Compound, Space group, Method, Result
tetragonal Cs1 Li2 S4 Sb1, "I4̄2m, #121", r2SCAN+rVV10, Cs 5p electron count per atom (filled states) 6.0; normalized first moment of the occupied Cs 5p projected density of states about the VBM -6.47 eV; Sb 5s electron count per atom (filled states) 1.3; normalized first moment of the occupied Sb 5s projected density of states about the VBM -10.23 eV; Sb 5p electron count per atom (filled states) 2.5; S 3p electron count per atom (filled states) 4.9
cubic In3 Np1, "Pm3̄m, #221", r2SCAN, Np 6d electron count per atom (filled states) 2.8; barycentre of the filled part of the Np 6d band referenced to the Fermi energy -2.45 eV; Np 5f electron count per atom (filled states) 4.0; barycentre of the filled part of the Np 5f band referenced to the Fermi energy -1.29 eV; In 5s electron count per atom (filled states) 1.1; barycentre of the filled part of the In 5s band referenced to the Fermi energy -5.45 eV
Sc3PdGa3Si2, P-62m, r2SCAN, Sc 3d electron count per atom (filled states) 1.9; barycentre of the filled part of the Sc 3d band referenced to the Fermi energy -2.40 eV; Pd 4d electron count per atom (filled states) 9.2; barycentre of the filled part of the Pd 4d band referenced to the Fermi energy -4.35 eV; Ga 4s electron count per atom (filled states) 1.0; barycentre of the filled part of the Ga 4s band referenced to the Fermi energy -7.69 eV
orthorhombic Ga1 La2 Si1, "Amm2, #38", r2SCAN, La 5d electron count per atom (filled states) 2.1; barycentre of the filled part of the La 5d band referenced to the Fermi energy -1.65 eV; La 4f electron count per atom (filled states) 0.1; barycentre of the filled part of the La 4f band referenced to the Fermi energy -1.33 eV; Ga 4s electron count per atom (filled states) 1.1; barycentre of the filled part of the Ga 4s band referenced to the Fermi energy -6.10 eV
orthorhombic Au1 Rb1 Se1, "Pmma, #51", r2SCAN+rVV10, Rb 4p electron count per atom (filled states) 6.0; normalized first moment of the occupied Rb 4p projected density of states about the VBM -11.37 eV; Au 5d electron count per atom (filled states) 9.6; normalized first moment of the occupied Au 5d projected density of states about the VBM -3.80 eV; Se 4p electron count per atom (filled states) 4.9; normalized first moment of the occupied Se 4p projected density of states about the VBM -2.43 eV
monoclinic Ba4 F10 Na1, "C2/m, #12", r2SCAN, Ba 5p electron count per atom (filled states) 5.9; normalized first moment of the occupied Ba 5p projected density of states about the VBM -8.04 eV; F 2p electron count per atom (filled states) 5.8; normalized first moment of the occupied F 2p projected density of states about the VBM -0.70 eV
La2FePt3Ge4, P-4m2, r2SCAN, Pt 5d electron count per atom (filled states) 8.9; barycentre of the filled part of the Pt 5d band referenced to the Fermi energy -3.96 eV; Ge 4s electron count per atom (filled states) 1.4; barycentre of the filled part of the Ge 4s band referenced to the Fermi energy -9.06 eV; Ge 4p electron count per atom (filled states) 2.9; barycentre of the filled part of the Ge 4p band referenced to the Fermi energy -3.52 eV
Cs6Po2O, P-3m1, r2SCAN+rVV10, Cs 5p electron count per atom (filled states) 5.9; normalized first moment of the occupied Cs 5p projected density of states about the VBM -8.77 eV; Po 6p electron count per atom (filled states) 5.3; normalized first moment of the occupied Po 6p projected density of states about the VBM -0.51 eV; O 2p electron count per atom (filled states) 5.4; normalized first moment of the occupied O 2p projected density of states about the VBM -0.22 eV